Calculated properties

formula & symmetry & method & result \\
\hline
ZnHg₃Au₄ & P4/mmm & r2SCAN & volume of the conventional unit cell 149.0 Å³; number of atoms in the cell 8 \\
Si₄C₃Ge & P3m1 & rev-vdW-DF2 & volume of the conventional unit cell (Z = 1) 106.9 Å³ \\
Au₈WHf & Cmmm & r2SCAN & volume of the conventional unit cell (Z = 2) 351.4 Å³; volume per atom 17.57 Å³ \\
TaIrNiTe₂ & P6₃mc & r2SCAN+rVV10 & volume of the conventional unit cell (10 atoms) 211.9 Å³ \\
Zr₃KAsS₄ & P2/m & r2SCAN+rVV10 & volume of the conventional unit cell 441.0 Å³; number of atoms in the cell 18 \\
Sc5MgZn6 & Immm & r2SCAN & volume of the conventional unit cell 437.3 Å³; number of formula units Z 2 \\
MgGe₂O₅ & P1̄ & PBE & volume of the conventional unit cell (16 atoms) 171.7 Å³ \\
La3YW4B16 & Pm & r2SCAN & volume of the conventional unit cell 272.2 Å³; number of formula units Z 1; volume per atom 11.34 Å³ \\
Sr4SeTe2S & Cmmm & LDA+SOC & volume of the conventional unit cell 498.6 Å³; number of formula units Z 2; volume per atom 31.16 Å³ \\
CoCsO₂ & C2/c & r2SCAN & volume of the conventional unit cell (32 atoms) 610.6 Å³ \\
PI₃ & R3̄ & PBE+D3(BJ) & volume of the conventional unit cell (hexagonal axes, Z = 6) 867.2 Å³; volume per atom 36.13 Å³ \\
Pt₃Mo₂ & Immm & r2SCAN & volume of the conventional unit cell 151.7 Å³; number of formula units Z 2; volume per atom 15.17 Å³ \\
Ga₂In₂PSb₃ & Cm & r2SCAN+D3(BJ) & volume of the conventional unit cell 464.4 Å³; number of formula units Z 2; volume per atom 29.02 Å³ \\
NiAc₂O₄ & P4/nmm & r2SCAN+U+rVV10 & volume of the conventional unit cell (14 atoms) 213.8 Å³ \\
Li₃Nd₂B₃O₉ & P2₁/c & r2SCAN & volume of the conventional unit cell 700.4 Å³; number of atoms in the cell 68 \\
ScSiTe3 & P21/m & r2SCAN+rVV10 & volume of the conventional unit cell 288.9 Å³; number of formula units Z 2; volume per atom 28.89 Å³ \\
MnB & Cmcm & r2SCAN & volume of the conventional unit cell (8 atoms) 66.72 Å³ \\
Al₂Sc₂YN₅ & C2/m & SevenNet-0 (machine-learned potential) & volume of the conventional unit cell (Z = 4) 442.6 Å³; volume per atom 11.06 Å³ \\
Y₄SbO₄Br & Cmmm & r2SCAN+rVV10 & volume of the conventional unit cell (20 atoms) 373.4 Å³ \\
Ba4SrPbCa2Se6S2 & P1 & HSE06 & volume of the conventional unit cell 502.0 Å³; number of formula units Z 1; volume per atom 31.38 Å³ \\
CsCl-type LiAg & Pm-3m & PET-MAD-S 1.6 (machine-learned potential) & volume of the conventional unit cell 31.21 Å³; number of atoms in the cell 2 \\
TiTa3Co8 & P3m1 & PBEsol & volume of the conventional unit cell (12 atoms) 144.8 Å³; volume per atom 12.07 Å³ \\
La₂C₂N₄ClF & Pm & N12 & volume of the conventional unit cell 149.7 Å³; number of atoms in the cell 10; volume per atom 14.97 Å³ \\
AgPF6 & Fm-3m & r2SCAN & volume of the conventional unit cell (Z = 4) 539.8 Å³ \\